First-principles data

monoclinic Cu3POSe3 (space group Cm, No. 8) / r2SCAN meta-GGA / vibrational contribution to the entropy at 50 K 44.0 J/(mol K) / vibrational contribution to the entropy at 100 K 108.8 J/(mol K) / vibrational contribution to the entropy at 200 K 208.8 J/(mol K) / vibrational contribution to the entropy at 298 K 277.6 J/(mol K) / vibrational contribution to the entropy at 600 K 408.8 J/(mol K) / vibrational contribution to the entropy at 1000 K 508.8 J/(mol K)
orthorhombic Ba(SCN)Cl·H2O (space group Pnma, No. 62) / r²SCAN+rVV10 / vibrational contribution to the entropy at 50 K 24.8 J/(mol K) / vibrational contribution to the entropy at 100 K 71.2 J/(mol K) / vibrational contribution to the entropy at 200 K 145.6 J/(mol K) / vibrational contribution to the entropy at 298 K 199.2 J/(mol K) / vibrational contribution to the entropy at 600 K 306.4 J/(mol K) / vibrational contribution to the entropy at 1000 K 392.8 J/(mol K)
monoclinic iron ruthenium oxide FeRuO4 (space group P21/c, No. 14) / r²SCAN+U / vibrational contribution to the entropy at 50 K 3.6 J/(mol K) / vibrational contribution to the entropy at 100 K 19.2 J/(mol K) / vibrational contribution to the entropy at 200 K 61.2 J/(mol K) / vibrational contribution to the entropy at 298 K 100.8 J/(mol K) / vibrational contribution to the entropy at 600 K 189.6 J/(mol K) / vibrational contribution to the entropy at 1000 K 262.2 J/(mol K)
MgZnO2 (space group R-3m) / r2SCAN meta-GGA / vibrational contribution to the entropy at 50 K 2.4 J/(mol K) / vibrational contribution to the entropy at 100 K 13.6 J/(mol K) / vibrational contribution to the entropy at 200 K 44.8 J/(mol K) / vibrational contribution to the entropy at 298 K 73.2 J/(mol K) / vibrational contribution to the entropy at 600 K 134.4 J/(mol K) / vibrational contribution to the entropy at 1000 K 183.6 J/(mol K)
tetragonal Fe6GeSi (space group P4/mmm, No. 123) / r2SCAN meta-GGA / vibrational contribution to the entropy at 50 K 16.0 J/(mol K) / vibrational contribution to the entropy at 100 K 60.0 J/(mol K) / vibrational contribution to the entropy at 200 K 152.8 J/(mol K) / vibrational contribution to the entropy at 298 K 221.6 J/(mol K) / vibrational contribution to the entropy at 600 K 354.4 J/(mol K) / vibrational contribution to the entropy at 1000 K 454.4 J/(mol K)
NiFeTeO6 (space group P42nm) / r²SCAN+U / vibrational contribution to the entropy at 50 K 5.4 J/(mol K) / vibrational contribution to the entropy at 100 K 27.9 J/(mol K) / vibrational contribution to the entropy at 200 K 90.9 J/(mol K) / vibrational contribution to the entropy at 298 K 150.3 J/(mol K) / vibrational contribution to the entropy at 600 K 283.5 J/(mol K) / vibrational contribution to the entropy at 1000 K 392.4 J/(mol K)
orthorhombic calcium iron nitride Ca3Fe2N4 (space group Imm2, No. 44) / r2SCAN meta-GGA / vibrational contribution to the entropy at 50 K 13.5 J/(mol K) / vibrational contribution to the entropy at 100 K 52.2 J/(mol K) / vibrational contribution to the entropy at 200 K 133.2 J/(mol K) / vibrational contribution to the entropy at 298 K 198.0 J/(mol K) / vibrational contribution to the entropy at 600 K 334.8 J/(mol K) / vibrational contribution to the entropy at 1000 K 444.6 J/(mol K)
trigonal Sr3SeS2 (space group P-3m1, No. 164) / r²SCAN+rVV10 / vibrational contribution to the entropy at 50 K 21.6 J/(mol K) / vibrational contribution to the entropy at 100 K 74.4 J/(mol K) / vibrational contribution to the entropy at 200 K 158.4 J/(mol K) / vibrational contribution to the entropy at 298 K 214.2 J/(mol K) / vibrational contribution to the entropy at 600 K 316.2 J/(mol K) / vibrational contribution to the entropy at 1000 K 391.8 J/(mol K)